HSE06 hybrid DFT predicts that monoclinic lead metaniobate (space group C2/m) has a unit cell volume (18 atoms) of 267.1 Å³.
DFT (PBEsol) gives AgBr (space group F-43m) a unit cell volume (8 atoms) of 231.1 Å³.
r2SCAN meta-GGA predicts that triclinic Ag4Al5 (space group P-1) has a unit cell volume of 147.5 Å³, a number of formula units Z of 1 and a volume per atom of 16.39 Å³.
r2SCAN meta-GGA gives trigonal V2W (space group P-3m1) a unit cell volume of 42.41 Å³ and a number of atoms in the cell of 3.
rigid-ion Morse (force field) predicts that tetragonal Ba2Sc2O5 (space group P4/mmm) has a unit cell volume (9 atoms) of 143.3 Å³.
PET-OMat-S+D3(BJ) (machine-learned potential) predicts that tetragonal BeHgZn2Te4 (space group I-42m) has a unit cell volume (32 atoms) of 896.9 Å³ and a volume per atom of 28.03 Å³.
bond-order (force field) predicts that tetragonal cadmium telluride (space group P42/mnm) has a unit cell volume of 291.9 Å³ and a number of formula units Z of 4.
rev-vdW-DF2 predicts that YPtBi (space group F-43m) has a unit cell volume of 301.6 Å³ and a number of formula units Z of 4.
r2SCAN+rVV10 predicts that orthorhombic KYZrS4 (space group Pmma) has a unit cell volume of 386.8 Å³, a number of formula units Z of 2 and a volume per atom of 27.63 Å³.
r2SCAN meta-GGA gives Ir2Au3 (space group P2/m) a unit cell volume (80 atoms) of 1294 Å³.
r2SCAN meta-GGA predicts that orthorhombic Hf3PtC2 (space group Cmcm) has a unit cell volume of 349.0 Å³ and a number of formula units Z of 4.
PET-OMat-S (machine-learned potential) predicts that trigonal Al5GaN6 (space group P31m) has a unit cell volume of 129.8 Å³, a number of atoms in the cell of 12 and a volume per atom of 10.81 Å³.
r2SCAN meta-GGA gives CsSbO2 (space group C2/c) a unit cell volume (16 atoms) of 385.8 Å³.
PET-OMAD-S (machine-learned potential) gives GeSiO4 (space group P2/c) a unit cell volume of 101.4 Å³ and a number of formula units Z of 2.
r2SCAN meta-GGA predicts that trigonal TlPbGaF6 (space group P3) has a unit cell volume of 141.0 Å³ and a number of formula units Z of 1.
r2SCAN meta-GGA gives tetragonal AgPbAs (space group P42/mmc) a unit cell volume (6 atoms) of 170.9 Å³.
DFT-LDA predicts that TiWO5 (space group I4mm) has a unit cell volume (14 atoms) of 239.2 Å³.
DFT-LDA predicts that Hf3TaC4 (space group Pmmm) has a unit cell volume of 93.11 Å³ and a number of formula units Z of 1.
r2SCAN meta-GGA gives monoclinic TlCuGaF6 (space group C2) a unit cell volume of 290.0 Å³ and a number of formula units Z of 2.
HSE06 hybrid DFT predicts that tetragonal HfTi3O8 (space group P422) has a unit cell volume of 117.6 Å³ and a number of formula units Z of 1.
DFT (PBE) gives monoclinic magnesium pyrosulfate (space group P21) a unit cell volume of 285.0 Å³ and a number of atoms in the cell of 20.
SCAN predicts that tetragonal CdTaNO2 (space group P4mm) has a unit cell volume (Z = 1) of 66.11 Å³.
DFT (PBEsol) predicts that orthorhombic Sn2CO6 (space group C222) has a unit cell volume (Z = 2) of 295.0 Å³.
WC gives orthorhombic BaSr2O3 (space group Immm) a unit cell volume of 227.0 Å³ and a number of atoms in the cell of 12.
mBEEF gives trigonal TaAlSi (space group P3112) a unit cell volume of 135.7 Å³ and a number of formula units Z of 3.
SevenNet-l3i5 (machine-learned potential) gives cubic LuCu6Se8 (space group Fm-3m) a unit cell volume (Z = 4) of 1588 Å³ and a volume per atom of 26.47 Å³.
PET-MAD-S 1.6 (machine-learned potential) gives tetragonal LaAuSe (space group P4/nmm) a unit cell volume (Z = 2) of 169.4 Å³.
r2SCAN meta-GGA gives monoclinic Cr5Rh6Sb (space group C2/m) a unit cell volume of 339.6 Å³ and a number of atoms in the cell of 24.
MACE-MPA-0 (machine-learned potential) gives monoclinic SnSi4C2Ge3 (space group Cm) a unit cell volume of 355.0 Å³ and a number of formula units Z of 2.
DFT (PBEsol) gives monoclinic BaMg3Ga2 (space group C2/m) a unit cell volume (Z = 4) of 598.7 Å³.
SevenNet-l3i5 (machine-learned potential) predicts that tetragonal Zr3Fe2Co (space group P4/mmm) has a unit cell volume of 96.80 Å³ and a number of formula units Z of 1.
r2SCAN meta-GGA gives Y2Cu2O2SeS (space group P4mm) a unit cell volume of 126.2 Å³ and a number of atoms in the cell of 8.